Calculated properties

PdBaF5 [No. 15] | r2SCAN meta-GGA | conventional cell volume (28 atoms) 412.4 Å³
NH4Cl [P-43m] | DFT (PBEsol) | unit cell volume (6 atoms) 54.15 Å³
Cu5ScS [No. 123] | HSE06 hybrid DFT | unit cell volume 104.1 Å³ | number of atoms in the cell 7
Cs2O6IBr [No. 8] | DFT (PBEsol) | unit cell volume 391.9 Å³ | number of atoms in the cell 20
BiLuSr2O6 [No. 225] | DFT (PBEsol) | volume of the conventional unit cell 591.4 Å³ | number of formula units Z 4
Cd3PCl3 [No. 6] | HSE06 hybrid DFT | cell volume (7 atoms) 221.3 Å³ | volume per atom 31.62 Å³
MgCdSSe [Pm] | HSE06 hybrid DFT | conventional cell volume 206.1 Å³ | number of formula units Z 2
strontium hafnium sulfide [No. 156] | r2SCAN meta-GGA | unit cell volume (Z = 1) 117.2 Å³
CuSO4 [Pnma] | r²SCAN+U | unit cell volume 271.7 Å³ | number of atoms in the cell 24
NiY3O6 [No. 36] | r²SCAN+U | volume of the unit cell 528.4 Å³ | number of atoms in the cell 40
Pt2CuAl [Pmmm] | r2SCAN meta-GGA | conventional cell volume (4 atoms) 55.00 Å³
Ru3WO8 [No. 65] | MACE-MPA-0 (machine-learned potential) | unit-cell volume 269.0 Å³ | number of atoms in the cell 24
Hg2Ca3As3P [No. 8] | HSE06 hybrid DFT | unit-cell volume (18 atoms) 427.4 Å³
YScAsTe [Cm] | r2SCAN meta-GGA | unit cell volume (Z = 6) 600.7 Å³
Tl2ZnTe2 [P-4m2] | HSE06+D3 | volume of the unit cell 150.2 Å³ | number of atoms in the cell 5
Cu3O [P-31m] | r²SCAN-L | conventional cell volume (8 atoms) 87.41 Å³